Zr5Si3/Si(111) interface, with N segregated at the interface
functional: r²SCAN
interfacial energy γ: -0.36 J/m2